Compound  Space group  System  Method  Remark  Total magnetic moment per atom [μ_B/atom]
Co<sub>5</sub>Cu(11-20) slab  P-6m2  4.9-Å-thick slab  r2SCAN  -  1.57
anti-rutile dititanium nitride  -  -  r2SCAN  -  0.00
CsF<sub>6</sub>RuTl  Imm2  -  r2SCAN  -  0.00
Al<sub>2</sub>Co<sub>2</sub>S<sub>5</sub>  C2  -  r2SCAN+rVV10  the magnetic order is undecided  0.33
Cu3VS3  P1  -  r2SCAN+rVV10  the magnetic order is undecided  0.00
Cl<sub>6</sub>GaLiPa  P-31c  -  r2SCAN+rVV10  -  0.11
CoFe<sub>14</sub>Ni  I4/mmm  (001)-plane biaxial strain: -1%  r2SCAN  -  2.43
IrMn<sub>5</sub>Ti<sub>6</sub>  Immm  -  r2SCAN  -  0.28